Ba<sub>4</sub>Rh<sub>2</sub>AgAuN<sub>2</sub> (space group I4/mmm) by LAK => conventional cell volume (Z = 2) 533.7 Å³
NbOBr<sub>3</sub> (space group Aem2) by HSE06+D3 => conventional cell volume 712.7 Å³, number of formula units Z 4
BaYAu<sub>2</sub> (space group P4/mmm) by PET-OMat-S (machine-learned potential) => conventional cell volume (Z = 1) 111.3 Å³
Si (space group I4/mmm) by PET-OMat-S (machine-learned potential) => conventional cell volume 28.97 Å³, number of atoms in the cell 2
Na<sub>2</sub>Ca<sub>3</sub>(O<sub>2</sub>)<sub>4</sub> (space group C2/c) by HSE06 hybrid DFT => conventional cell volume 656.8 Å³, number of formula units Z 4
KVTeO<sub>6</sub> (space group P3) by r2SCAN meta-GGA => conventional cell volume 134.3 Å³, number of formula units Z 1
VFeIrZn (space group F-43m) by r2SCAN meta-GGA => conventional cell volume (Z = 4) 208.5 Å³, volume per atom 13.03 Å³
Al<sub>2</sub>NP (space group R3m) by DFT-LDA => conventional cell volume (hexagonal axes) 175.9 Å³, number of atoms in the cell 12, volume per atom 14.66 Å³
In2GaP3 (space group P3m1) by PBE+D3(BJ) => conventional cell volume 143.0 Å³, number of atoms in the cell 6
Ga<sub>2</sub>Se<sub>2</sub>S (space group Cm) by rVV10 => conventional cell volume (20 atoms) 466.0 Å³, volume per atom 23.30 Å³
LuLiO<sub>2</sub> (space group P6<sub>3</sub>/mmc) by r2SCAN meta-GGA => conventional cell volume 113.4 Å³, number of atoms in the cell 8, volume per atom 14.17 Å³
Mo<sub>4</sub>CoPt<sub>2</sub>Ni (space group Amm2) by DFT (PBEsol) => conventional cell volume (16 atoms) 221.7 Å³
In<sub>2</sub>Ge<sub>2</sub>O<sub>5</sub> (space group P-3m1) by rVV10 => conventional cell volume 125.6 Å³, number of atoms in the cell 9
LaSmO<sub>2</sub>I<sub>2</sub> (space group P4mm) by r2SCANh => conventional cell volume 158.3 Å³, number of formula units Z 1
SrPbFeTaO<sub>6</sub> (space group F-43m) by OFR2 (remark: not the ground state) => conventional cell volume (Z = 4) 504.9 Å³
Mg<sub>14</sub>FeSb (space group P-6m2) by r2SCAN meta-GGA => conventional cell volume (Z = 1) 346.7 Å³, volume per atom 21.67 Å³
Ti<sub>2</sub>TaNbN<sub>4</sub> (space group R3m) by r2SCAN meta-GGA => conventional cell volume (hexagonal axes, 24 atoms) 243.3 Å³
CaMn<sub>2</sub>Sb<sub>2</sub> (space group P-3m1) by r2SCAN+rVV10 => conventional cell volume (Z = 1) 129.8 Å³
ordered Ge<sub>0.5</sub>Si<sub>3.5</sub>C (space group R3m) by DFT (PBEsol) => conventional cell volume (hexagonal axes, 30 atoms) 486.4 Å³, volume per atom 16.21 Å³
Bi2Se4Cl7 (space group P-1) by r2SCAN+rVV10 => conventional cell volume 1468 Å³, number of formula units Z 4, volume per atom 28.24 Å³
Eu2ZrNb2O10 (space group C2/c) by r2SCAN meta-GGA => conventional cell volume 1498 Å³, number of formula units Z 8
fcc NbH<sub>2</sub> by r2SCAN meta-GGA => conventional cell volume (Z = 4) 93.85 Å³
CaPb<sub>2</sub>(BO<sub>3</sub>)<sub>2</sub> (space group C2/m) by r2SCAN meta-GGA => conventional cell volume (Z = 2) 289.7 Å³
Mg2Cd3SeSTe3 (space group C2221) by SevenNet-0 (machine-learned potential) => conventional cell volume 1282 Å³, number of atoms in the cell 40
HfCuP (space group P-6m2) by MS-B86bl => conventional cell volume 43.91 Å³, number of formula units Z 1, volume per atom 14.64 Å³
SrInGeH (space group P3m1) by DFT (PBEsol) => conventional cell volume 84.35 Å³, number of atoms in the cell 4
AlB2-type MgB<sub>2</sub> (space group P6/mmm) by PBE+D4 => conventional cell volume 28.30 Å³, number of atoms in the cell 3
MnPdAu<sub>4</sub>Ni<sub>6</sub> (space group Pmm2) by DFT (PBEsol) => conventional cell volume 159.5 Å³, number of formula units Z 1
Tb<sub>5</sub>S<sub>7</sub> (space group C2/m) by r2SCAN+rVV10 => conventional cell volume 547.4 Å³, number of atoms in the cell 24
LaScTaNbO<sub>8</sub> (space group I-4) by MACE-MPA-0 (machine-learned potential) => conventional cell volume (24 atoms) 310.6 Å³, volume per atom 12.94 Å³
Cd2Hg3SSe4 (space group R3m) by Stillinger-Weber (force field) => conventional cell volume (hexagonal axes) 820.8 Å³, number of formula units Z 3, volume per atom 27.36 Å³
SbVO<sub>4</sub> (space group P-6m2) by PBE+D3(BJ) => conventional cell volume (6 atoms) 71.76 Å³